Simulation summary

γ-silicon nitride [Fd-3m, cubic] by WC -> cell volume V 467.5 Å³, number of formula units Z 8, volume per atom 8.348 Å³
RhGa [P213] by r2SCAN meta-GGA -> cell volume V 112.2 Å³, number of formula units Z 4, volume per atom 14.02 Å³
AlGaMgO<sub>4</sub> [Imma, orthorhombic] by DFT (PBEsol) -> cell volume V 279.3 Å³, number of atoms in the cell 28
Al<sub>3</sub>Co<sub>4</sub>Mo [P4/mmm, tetragonal] by DFT (PBEsol) -> cell volume V (8 atoms) 95.04 Å³